Computed values

With DFT (r2SCAN), we obtain for VCoB (space group Cmcm, No. 63) a states at the Fermi level per eV per atom of its element (V 3d) of 0.96, a states at the Fermi level per eV per atom of its element (Co 3d) of 0.78 and a states at the Fermi level per eV per atom of its element (B 2p) of 0.063.
Calculations on the K<sub>i</sub>–S<sub>O</sub> pair in α-quartz SiO<sub>2</sub> (space group P3<sub>2</sub>21, No. 154) with hybrid DFT (HSE06) (remark: S_O–K_i(+2) is lower with its parts further apart) yield a net spin moment (charge +2) of 1 μB.